{"compound": "tetragonal Al4Ru5Nb", "space_group": "#123", "method": "DFT-HSE06", "cell volume V [Å³]": 137.0, "number of atoms in the cell": 10}
{"compound": "Pd2InCu3", "space_group": "P4/mmm", "method": "DFT-PBEsol", "unit cell volume (6 atoms) [Å³]": 83.85, "volume per atom [Å³]": 13.98}